Calculated properties

* NZP-type O24P6SrZr4, Zr self-interstitial: DD-RSH-CAM (remark: further charges may be stable) E(4+/3+) - E_VBM 3.85 eV, E_CBM - E(4+/3+) 5.19 eV, E(3+/2+) - E_VBM 5.23 eV, E_CBM - E(3+/2+) 3.81 eV, E(2+/1+) - E_VBM 7.06 eV, E_CBM - E(2+/1+) 1.98 eV
* Li4UO5 (space group I4/m), interstitial Li: DD-RSH-CAM E(1+/0) - E_VBM 3.68 eV, E_CBM - E(1+/0) 2.14 eV
* Ca5Bi3F (space group I4/mcm), O on Bi's site, site 8h at 0.34 0.84 0: r2SCAN+rVV10 with HSE06 band edges E(1+/0) - E_VBM 0.05 eV, E_CBM - E(1+/0) 0.37 eV
* L-antimony(III) oxyfluoride, H interstitial defect: HSE06 hybrid DFT E(1+/1−) - E_VBM 2.70 eV, E_CBM - E(1+/1−) 1.48 eV
* orthorhombic strontium stannate (space group Pnma, No. 62), Sn-on-Sr antisite defect: HSE06 hybrid DFT (remark: further charges may be stable) E(2+/0) - E_VBM 2.36 eV, E_CBM - E(2+/0) 1.18 eV
* hafnon (hafnium silicate), N-Ti pair (N_O–Ti_Hf): HSE06 hybrid DFT E(3+/2+) - E_VBM 1.18 eV, E_CBM - E(3+/2+) 6.06 eV, E(2+/1+) - E_VBM 1.32 eV, E_CBM - E(2+/1+) 5.92 eV, E(1+/0) - E_VBM 1.84 eV, E_CBM - E(1+/0) 5.40 eV
* chalcopyrite zinc silicon arsenide, P-on-Si substitution: DD-RSH-CAM E(1+/0) - E_VBM 1.37 eV, E_CBM - E(1+/0) 0.39 eV, E(0/1−) - E_VBM 1.49 eV, E_CBM - E(0/1−) 0.28 eV
* monoclinic hafnium oxide (space group P21/c, No. 14), Lu-S pair (Lu_Hf–S_O): PBE0 (remark: Lu_Hf–S_O(+7) may not be converged; the host may rearrange around Lu_Hf–S_O(+5); Lu_Hf–S_O(+5) may not be converged; a level of Lu_Hf–S_O may be missing) E(7+/5+) - E_VBM 0.85 eV
* rhombohedral BaBiO3 (space group R-3), F on O's site: HSE06 hybrid DFT (remark: further charges may be stable) E(1+/1−) - E_VBM 0.64 eV, E_CBM - E(1+/1−) 0.12 eV
* monoclinic zirconia, N-Si pair (N_O–Si_Zr): r2SCAN meta-GGA E(3+/2+) - E_VBM 1.32 eV, E(2+/1−) - E_VBM 1.49 eV
* Ca3Ga2P4 (space group C2/c, No. 15), Ga-on-P antisite defect, site 8f at 0.11 0.33 0.48: DD-RSH-CAM E(1−/2−) - E_VBM 1.26 eV, E_CBM - E(1−/2−) 0.58 eV
* Al4GaSb5 (space group Imm2, No. 44), Sb-on-Ga antisite defect: r2SCAN+rVV10 with HSE06 band edges E(2+/1+) - E_VBM 0.42 eV, E_CBM - E(2+/1+) 1.18 eV, E(1+/0) - E_VBM 0.84 eV, E_CBM - E(1+/0) 0.76 eV, E(0/2−) - E_VBM 1.53 eV, E_CBM - E(0/2−) 0.07 eV
* CaCuSe2TeY (space group Cmcm, No. 63), N-on-Se substitution: HSE06 hybrid DFT E(0/1−) - E_VBM 0.03 eV, E_CBM - E(0/1−) 1.44 eV
* B2CaLi4O6 (space group Pnnm, No. 58), Li-on-Ca antisite defect: HSE06 hybrid DFT (remark: further charges may be stable) E(0/1−) - E_VBM 0.83 eV, E_CBM - E(0/1−) 5.85 eV
* wurtzite ZnO (space group P63mc), N on O's site next to a vacancy of Zn: r2SCAN meta-GGA (remark: N_O–v_Zn can rearrange into a lower defect) E(1+/2−) - E_VBM 0.80 eV
* α-calcium pentafluoroaluminate, H interstitial defect: r2SCAN with HSE06 band edges E(1+/1−) - E_VBM 6.43 eV, E_CBM - E(1+/1−) 3.20 eV